At the r2SCAN level, CaLa3Mg5 in R-3 shows a magnetic moment of 0.00 μB per formula unit.

At the r2SCAN level, B2BaO6Sn in R-3 shows a magnetic moment of 0.00 μB/formula unit.

According to r2SCAN+rVV10, Gd4C2I5 in C2/m (remark: the magnetic order is undecided) has a net moment of 0.00 μB per formula unit.

At the r2SCAN+rVV10 level, SrCaBe2O4 in I-4 shows a total spin moment of 0.00 μB/formula unit.

According to r2SCAN+rVV10, ThOCl2 in P21/m has a magnetic moment of 0.00 μB/formula unit.

According to LAK, CrO4Ru in I4_1md has a magnetic moment of 0.00 μB per formula unit.

According to r2SCAN, AlFO in Pmn2_1 has a magnetic moment of 0.00 μB/formula unit.

According to r2SCAN, CaMnGa2Si in P4/nmm has a magnetic moment of 0.00 μB/formula unit.

According to HSEsol, monoclinic Br6K2Te has a magnetic moment of 0.00 μB/formula unit.

At the r2SCAN+U level, Ni3O6Rh in R-3 shows a total spin moment of 3.0 μB per formula unit.

At the PBEsol level, 1T-Se2V shows a magnetic moment per formula unit of 0.59 μB.

At the r2SCANh level, N2OSi2 in Cmc2_1 shows a magnetic moment of 0.00 μB/formula unit.

According to r2SCAN+rVV10, Cs2InH5 in P4/mmm has a net magnetic moment of 0.00 μB per formula unit.

According to r2SCAN+rVV10, Br6MoTi in F222 has a net magnetic moment of 0.00 μB/formula unit.

According to r2SCAN, Nb7Rh in R-3m has a net magnetic moment per formula unit of 0.00 μB.

At the r2SCAN level, MgO3Zr in R-3 shows a net magnetic moment of 0.00 μB per formula unit.

At the r2SCAN level, AgB3HfMg in R-3m shows a net magnetic moment per formula unit of 0.00 μB.

According to r2SCAN, AgLiPu2S4 in P2/m has a total magnetic moment of 10.0 μB/formula unit.

According to r2SCAN, CHf in P-3m1 has a net moment per formula unit of 0.00 μB.

According to r2SCAN, C6CaFe3Y2 in Amm2 has a total magnetic moment of 0.00 μB/formula unit.

At the PBEsol level, BaLaFe2O6 in Fm-3m (remark: other calculations of this phase find no net moment) shows a magnetic moment of 6.26 μB/formula unit.

At the r2SCAN+D3(BJ) level, NbTe8V3 in R-3m (remark: another spin order may be lower) shows a magnetic moment of 4.26 μB per formula unit.

At the r2SCAN level, K3PS4 in I-43m shows a total magnetic moment per formula unit of 0.00 μB.

According to r2SCAN, Co4H in Pm-3m has a magnetic moment of 6.89 μB/formula unit.